First-principles data

We ran MACE-MPA-0 (machine-learned potential) on Hf2Ir2Co2GaAl (P-4m2) (-2.4% biaxial strain in the (001) plane) and found that its energy relative to the unstrained cell is 4.147 meV/atom and its mean in-plane stress, positive in tension is -1.607 GPa.
When CsCuSe (#63) (under uniaxial strain of -1.2% in the [100] direction) is calculated with optPBE-vdW, the energy relative to the unstrained cell is 0.282 meV/atom and the uniaxial stress, positive in tension is -0.184 GPa.
When CoNiP (#129) ((100) in-plane biaxial strain of +1.5%) is calculated with OFR2, the energy relative to the unstrained cell is 4.803 meV/atom and the mean in-plane stress, positive in tension is 5.146 GPa.
We ran SevenNet-l3i5 (machine-learned potential) on CsRbOsO$_2$F$_4$ (#8) ((001) in-plane biaxial strain of +3%) and found that its energy relative to the unstrained cell is 3.623 meV/atom and its mean in-plane stress, positive in tension is 0.988 GPa.
When HfTiN2S (I4mm) (-1% biaxial strain in the (001) plane) is calculated with MS0, the energy relative to the unstrained cell is 3.118 meV/atom and the mean in-plane stress, positive in tension is -2.367 GPa.
When SnGe3O8 (C2/m) (-2% uniaxial strain along [100]) is calculated with rigid-ion Morse (force field), the energy relative to the unstrained cell is 3.638 meV/atom and the uniaxial stress, positive in tension is -5.795 GPa.
When Ag2HgGeS2Te2 (C2) (-3% uniaxial strain along [010]) is calculated with r2SCAN, the energy relative to the unstrained cell is 1.761 meV/atom and the uniaxial stress, positive in tension is -0.664 GPa.
We ran r2SCAN on antiperovskite Sr$_3$SnO (shear strain of +4.5% between the [110] and [001] directions) and found that its energy relative to the unstrained cell is 7.279 meV/atom and its shear stress is 1.888 GPa.